DFT results

According to r2SCAN+SOC, hole carriers in Y₂ScN₃ [P-3m1] (remark: The undoped crystal's own electrons and holes change the coefficient by 10 μV/K or more up to 10¹⁹ per cm³ at 600 K and up to 10¹⁹ at 900 K, and the second set's often at heavier doping and lower temperature too. Those values, of which some even have their sign reversed, hang on the gap, and on giving electrons and holes the same relaxation time. r2SCAN usually makes a gap too narrow. HSE06 gives these bands a gap of 0.98 eV) has a maximum PF/τ at 300 K of 10 ×10¹⁰ W/(m K² s), a maximum PF/τ at 600 K of 32 ×10¹⁰ W/(m K² s) and a maximum PF/τ at 900 K of 66 ×10¹⁰ W/(m K² s).
According to r2SCAN+SOC, hole carriers in tetragonal dimagnesium cobalt pentahydride (remark: The undoped crystal's own electrons and holes change the coefficient by 10 μV/K or more up to 10¹⁹ per cm³ at 600 K and up to 10²⁰ at 900 K, and the second set's often at heavier doping and lower temperature too. Those values, of which some even have their sign reversed, hang on the gap, and on giving electrons and holes the same relaxation time. r2SCAN usually makes a gap too narrow. HSE06 gives these bands a gap of 1.32 eV) has a maximum PF/τ at 300 K of 7.5 ×10¹⁰ W/(m K² s), a maximum PF/τ at 600 K of 19 ×10¹⁰ W/(m K² s) and a maximum PF/τ at 900 K of 29 ×10¹⁰ W/(m K² s).
At the r2SCAN+SOC level, hole carriers in Cd₄SeS₃ [Pmn2₁] shows a maximum S²σ/τ at 300 K for abs(S) ≥ 100 μV/K of 8.1 ×10¹⁰ W/(m K² s).
According to r2SCAN+SOC, electron transport in Cu₂MgSn₃S₈ [R-3m] (remark: The undoped crystal's own electrons and holes change the coefficient by 10 μV/K or more up to 10¹⁹ per cm³ at 900 K, and the second set's often at heavier doping and lower temperature too. Those values hang on the gap, and on giving electrons and holes the same relaxation time. r2SCAN usually makes a gap too narrow. HSE06 gives these bands a gap of 1.40 eV) has a maximum PF/τ at 300 K of 11 ×10¹⁰ W/(m K² s), a maximum PF/τ at 600 K of 29 ×10¹⁰ W/(m K² s) and a maximum PF/τ at 900 K of 49 ×10¹⁰ W/(m K² s).
According to r2SCAN+SOC, electron transport in defect chalcopyrite cadmium selenogallate [I-4] has a maximum S²σ/τ at 900 K for abs(S) ≥ 100 μV/K of 8.2 ×10¹⁰ W/(m K² s).
At the HSE06+SOC level, electron transport in MgZn₂As₂ [P-3m1] shows a maximum PF/τ at 300 K of 12 ×10¹⁰ W/(m K² s), a maximum PF/τ at 600 K of 33 ×10¹⁰ W/(m K² s) and a maximum PF/τ at 900 K of 67 ×10¹⁰ W/(m K² s).
At the HSE06+SOC level, hole carriers in Y₂ZnS₄ [Pnma] shows a maximum PF/τ at 300 K of 6.6 ×10¹⁰ W/(m K² s), a maximum PF/τ at 600 K of 17 ×10¹⁰ W/(m K² s) and a maximum PF/τ at 900 K of 24 ×10¹⁰ W/(m K² s).
According to r2SCAN+SOC, holes in AgZn2GaSe4 [I-42m] has a maximum PF/τ at 300 K of 9.5 ×10¹⁰ W/(m K² s), a maximum PF/τ at 600 K of 31 ×10¹⁰ W/(m K² s) and a maximum PF/τ at 900 K of 49 ×10¹⁰ W/(m K² s).
According to HSE06+SOC, holes in SrAg2Te2 [P-3m1] has a maximum S²σ/τ at 300 K for abs(S) ≥ 100 μV/K of 5.2 ×10¹⁰ W/(m K² s).
At the HSE06+SOC level, hole carriers in GeAs₂ (germanium diarsenide) [Pbam] shows a maximum PF/τ at 300 K of 11 ×10¹⁰ W/(m K² s), a maximum PF/τ at 600 K of 21 ×10¹⁰ W/(m K² s) and a maximum PF/τ at 900 K of 27 ×10¹⁰ W/(m K² s).
At the r2SCAN+SOC level, hole carriers in CaIn₂P₂ [P6₃/mmc] (remark: The undoped crystal's own electrons and holes change the coefficient by 10 μV/K or more up to 10¹⁸ per cm³ at 900 K, and the second set's often at heavier doping and lower temperature too. Those values hang on the gap, and on giving electrons and holes the same relaxation time. r2SCAN usually makes a gap too narrow) shows a maximum PF/τ at 300 K of 3.7 ×10¹⁰ W/(m K² s), a maximum PF/τ at 600 K of 9.0 ×10¹⁰ W/(m K² s) and a maximum PF/τ at 900 K of 14 ×10¹⁰ W/(m K² s).
At the r2SCAN+SOC level, electron transport in bradleyite (Na₃Mg(CO₃)(PO₄)) shows a maximum PF/τ at 300 K of 3.2 ×10¹⁰ W/(m K² s), a maximum PF/τ at 600 K of 8.7 ×10¹⁰ W/(m K² s) and a maximum PF/τ at 900 K of 15 ×10¹⁰ W/(m K² s).
At the HSE06+SOC level, electron transport in ZnMoO₄ (zinc molybdenum oxide) [P-1] shows a maximum PF/τ at 300 K of 5.5 ×10¹⁰ W/(m K² s), a maximum PF/τ at 600 K of 6.9 ×10¹⁰ W/(m K² s) and a maximum PF/τ at 900 K of 6.8 ×10¹⁰ W/(m K² s).
According to HSE06+SOC, hole carriers in Sr₃CrN₃ [P6₃/m] has a maximum PF/τ at 300 K of 0.0089 ×10¹⁰ W/(m K² s).
At the r2SCAN+SOC level, hole carriers in PdGeS [Pca2₁] (remark: The undoped crystal's own electrons and holes change the coefficient by 10 μV/K or more up to 10¹⁸ per cm³ at 300 K, up to 10¹⁹ at 600 K and up to 10²⁰ at 900 K, and the second set's often at heavier doping and lower temperature too. Those values, of which some even have their sign reversed, hang on the gap, and on giving electrons and holes the same relaxation time. r2SCAN usually makes a gap too narrow. HSE06 gives these bands a gap of 0.46 eV) shows a maximum PF/τ at 300 K of 18 ×10¹⁰ W/(m K² s), a maximum PF/τ at 600 K of 46 ×10¹⁰ W/(m K² s) and a maximum PF/τ at 900 K of 71 ×10¹⁰ W/(m K² s).
According to HSE06+SOC, electron transport in ζ-vanadia [C2/m] has a maximum PF/τ at 300 K of 8.3 ×10¹⁰ W/(m K² s), a maximum PF/τ at 600 K of 13 ×10¹⁰ W/(m K² s) and a maximum PF/τ at 900 K of 17 ×10¹⁰ W/(m K² s).